Simulation summary

compound, symmetry, method, result
TaTlCl6, "F-43m, cubic", PBE, cell volume 1073 Å³; number of atoms in the cell 32
C6H10CoO6, "C2/c, monoclinic", r2SCAN+U+rVV10, unit cell volume 793.0 Å³; number of atoms in the cell 92
YHg, "Pm-3m, cubic", WC, cell volume (2 atoms) 49.36 Å³
ZnSO4, F-43m, SevenNet-l3i5 (machine-learned potential), cell volume 483.1 Å³; number of atoms in the cell 24
MgLiAs, "Pnma, orthorhombic", PET-OMAD-S (machine-learned potential), volume of the unit cell (Z = 4) 234.4 Å³
Pt3ZrSc2, "Immm, orthorhombic", PBEsol, cell volume V (Z = 2) 220.6 Å³
Cu4FeS4, "I-42m, tetragonal", MACE-MPA-0 (machine-learned potential), unit cell volume 301.1 Å³; number of formula units Z 2
Cu2NiPd, "R-3m, rhombohedral", r2SCAN, "volume of the unit cell (hexagonal axes, Z = 3) 146.7 Å³"
Ga7Ta8TcF48, P1, r2SCAN, unit cell volume 1075 Å³; number of atoms in the cell 64; volume per atom 16.80 Å³
ZnCoPdO4, Imma, r2SCAN+U, volume of the conventional unit cell (28 atoms) 306.9 Å³; volume per atom 10.96 Å³
HfAl2N3, "Cmc21, orthorhombic", r2SCAN, volume of the conventional unit cell (Z = 4) 275.8 Å³
Ga4TeSe3, "Cm, monoclinic", r2SCAN+rVV10, volume of the conventional unit cell 835.2 Å³; number of formula units Z 4
Zn2Fe3CrO8, R-3m, r2SCAN+U, "cell volume V (hexagonal axes, 42 atoms) 447.3 Å³; volume per atom 10.65 Å³"
PtAu, P4/mmm, PBE, cell volume V 33.42 Å³; number of atoms in the cell 2; volume per atom 16.71 Å³
HfNiTe2, "Cmce, orthorhombic", r2SCAN+rVV10, cell volume 779.2 Å³; number of formula units Z 8; volume per atom 24.35 Å³
zinc-blende SiGe, F-43m, PBEsol, cell volume (8 atoms) 171.6 Å³; volume per atom 21.45 Å³